Computed values

Ag2NiMnO4 (#10) by r2SCAN+U -> unit cell volume 94.24 Å³, number of formula units Z 1
Pt5GaSn (P4/mmm) by r2SCAN meta-GGA -> unit cell volume (Z = 1) 114.7 Å³, volume per atom 16.39 Å³
CuGaSeS (#123) by DFT (PBEsol) -> unit cell volume 66.67 Å³, number of atoms in the cell 4
TaVWRe (#216) by r2SCAN meta-GGA -> unit cell volume (16 atoms) 245.3 Å³
PtFe3 (#166) by r2SCAN meta-GGA -> unit cell volume (hexagonal axes, 12 atoms) 157.9 Å³
CuS (copper monosulfide) (#186) by r2SCAN meta-GGA -> unit cell volume (Z = 4) 137.8 Å³
MnCrF5 (#15) by r2SCAN meta-GGA -> unit cell volume (28 atoms) 359.2 Å³
RbClF (#139) by SevenNet-0 (machine-learned potential) -> unit cell volume (Z = 4) 316.7 Å³
MoPd2 (#139) by HSE03 -> unit cell volume (Z = 2) 88.96 Å³
Ba3GeS5 (Pnma) by r2SCAN+rVV10 -> unit cell volume (Z = 4) 987.1 Å³, volume per atom 27.42 Å³
ZrInAl2 (#123) by r2SCAN meta-GGA -> unit cell volume 74.97 Å³, number of formula units Z 1
MgGa2Se4 (Pbam) by r2SCAN+rVV10 -> unit cell volume (Z = 2) 341.9 Å³
MnFeCo2Ni6 (P21/m) by r2SCAN meta-GGA -> unit cell volume (20 atoms) 220.1 Å³
VSiC2 (P3m1) by DFT (PBEsol) -> unit cell volume 129.7 Å³, number of atoms in the cell 12
Nb4Te3SeS4 (#6) by rVV10 -> unit cell volume 274.6 Å³, number of formula units Z 1, volume per atom 22.89 Å³
BiSbP2O8 (#6) by SevenNet-l3i5 (machine-learned potential) -> unit cell volume 170.4 Å³, number of atoms in the cell 12, volume per atom 14.20 Å³
tetragonal scheelite BVO (#88) by DFT (PBEsol) -> unit cell volume (Z = 4) 301.9 Å³
Y4Al2S (#12) by r2SCAN meta-GGA -> unit cell volume (Z = 2) 357.6 Å³
BiCdO2I (#63) by r2SCAN meta-GGA -> unit cell volume (20 atoms) 425.2 Å³
KScSe2 (#160) by PET-MAD-S 1.6 (machine-learned potential) -> unit cell volume (hexagonal axes) 316.2 Å³, number of atoms in the cell 12
NaYCl4 (P2/c) by r2SCANh -> unit cell volume 329.0 Å³, number of atoms in the cell 12, volume per atom 27.42 Å³
TiWMn (#107) by SCAN -> unit cell volume 83.58 Å³, number of atoms in the cell 6, volume per atom 13.93 Å³
alpha-tin(II) telluride by DFT-LDA -> unit cell volume (hexagonal axes, Z = 3) 180.4 Å³
RhB (rhodium monoboride) (#109) by r2SCAN meta-GGA -> unit cell volume (Z = 4) 82.00 Å³
ZrBr2Cl2 (Cmmm) by r2SCAN+rVV10 -> unit cell volume (10 atoms) 288.4 Å³
EuMg2 (#191) by DFT (PBEsol) -> unit cell volume (3 atoms) 81.69 Å³
SnBi2Se2Te2 (Imm2) by DFT (PBEsol) -> unit cell volume 437.5 Å³, number of atoms in the cell 14, volume per atom 31.25 Å³
Pb3ZnS3Se (#156) by r2SCAN meta-GGA -> unit cell volume 246.9 Å³, number of atoms in the cell 8
CoFe2Se4 (#12) by r2SCAN meta-GGA -> unit cell volume 278.3 Å³, number of atoms in the cell 14
SrHgSiTe4 (#5) by r2SCAN meta-GGA -> unit cell volume 484.8 Å³, number of formula units Z 2
Ba2BiNbO6 (R-3) by HSE06 hybrid DFT -> unit cell volume (hexagonal axes) 469.5 Å³, number of formula units Z 3
Ba2SrCa7Mg2 (I4mm) by BEEF-vdW -> unit cell volume 1045 Å³, number of atoms in the cell 24